r²SCAN+rVV10 predicts that CaScIrO6 (P21) has a unit cell volume (Z = 2) of 228.2 Å³. SevenNet-l3i5 (machine-learned potential) gives CZn2 (Fm-3m, no. 225) a cell volume V of 135.1 Å³ and a number of atoms in the cell of 12. r2SCAN predicts that HfN3NbTa (P3m1, no. 156) has a volume of the unit cell of 65.77 Å³ and a number of atoms in the cell of 6. HSE06 gives CaRhZn (Imma, no. 74) a unit cell volume (12 atoms) of 219.4 Å³ and a volume per atom of 18.28 Å³. PBEsol predicts that RuFe3C4 (R3) has a unit cell volume (hexagonal axes, Z = 3) of 209.8 Å³. PBEsol predicts that Mo2O3 (R-3c) has a cell volume (hexagonal axes, Z = 6) of 309.9 Å³. r2SCAN gives AgCuS3 (C2, no. 5) a cell volume of 383.9 Å³ and a number of atoms in the cell of 20. r²SCAN+rVV10 predicts that Ta2V (I4/mmm) has a volume of the conventional unit cell (Z = 2) of 98.15 Å³. EAM (force field) predicts that AgCo4Ni3 (P-4m2, no. 115) has a unit cell volume of 95.84 Å³, a number of atoms in the cell of 8 and a volume per atom of 11.98 Å³. r2SCAN predicts that VB2 (I41/amd) has a volume of the conventional unit cell of 93.00 Å³ and a number of atoms in the cell of 12. r²SCAN+rVV10 gives CuS6Tl2 (C2/c, no. 15) a unit-cell volume of 1060 Å³, a number of formula units Z of 4 and a volume per atom of 29.45 Å³. r²SCAN+rVV10 gives Al2TeS2 (I41md) a unit cell volume (20 atoms) of 503.2 Å³. rev-vdW-DF2 predicts that AgAuBr2Cl2 (C2/c) has a unit cell volume of 626.2 Å³, a number of formula units Z of 4 and a volume per atom of 26.09 Å³. r²SCAN+rVV10 gives AlRuTa (P-62m, no. 189) a cell volume V of 138.7 Å³, a number of atoms in the cell of 9 and a volume per atom of 15.41 Å³. r2SCAN predicts that CuHfTaZr (I4/mmm, no. 139) has a volume of the unit cell of 300.0 Å³ and a number of atoms in the cell of 16. LDA gives Mo2Ta2W3 (R-3m, no. 166) a cell volume V (hexagonal axes, Z = 3) of 330.8 Å³. r²SCAN+D3(BJ) predicts that AlCl6Lu (C2, no. 5) has a conventional cell volume (Z = 2) of 405.3 Å³. LDA predicts that NiPt2Zn (Cmmm, no. 65) has a volume of the unit cell (Z = 2) of 104.5 Å³. r²SCAN+U gives CaO5SiV (P21/c, no. 14) a unit cell volume (32 atoms) of 361.6 Å³. r²SCAN+rVV10 predicts that CrIS (Pmmn, no. 59) has a volume of the unit cell (Z = 2) of 153.7 Å³. BEEF-vdW gives AuGeSn2Sr (I4mm, no. 107) a unit cell volume of 270.7 Å³ and a number of formula units Z of 2. r2SCAN predicts that NaSnSrTl (F-43m, no. 216) has a unit cell volume of 484.8 Å³, a number of atoms in the cell of 16 and a volume per atom of 30.30 Å³. r²SCAN+rVV10 gives AlSbSe3 (Cmc21, no. 36) a volume of the unit cell (20 atoms) of 551.4 Å³. EAM (force field) gives Co5CuNi2 (P3m1, no. 156) a unit cell volume (Z = 1) of 89.43 Å³ and a volume per atom of 11.18 Å³. r2SCAN gives Ba2FN2 (C2/c, no. 15) a unit cell volume (Z = 4) of 396.8 Å³. r²SCANh gives BiIn31N32 (Pm-3m) a unit cell volume (Z = 1) of 807.0 Å³. HSE06+D3 gives BiGaO3 (R3c, no. 161) a cell volume (hexagonal axes) of 351.9 Å³ and a number of atoms in the cell of 30. PBEsol gives AgLiH4N2 (Fdd2) a unit-cell volume of 792.8 Å³, a number of formula units Z of 8 and a volume per atom of 12.39 Å³. r2SCAN predicts that NiPd9V2 (P4/mmm, no. 123) has a unit cell volume (Z = 1) of 172.9 Å³. r2SCAN gives La2MnIr3Si4 (P-4m2) a cell volume of 178.4 Å³, a number of atoms in the cell of 10 and a volume per atom of 17.84 Å³. r²SCANh predicts that CaTa4O11 (P6322) has a conventional cell volume of 409.3 Å³ and a number of atoms in the cell of 32. LDA predicts that TiMoN2 (P-3m1) has a unit-cell volume (4 atoms) of 37.55 Å³.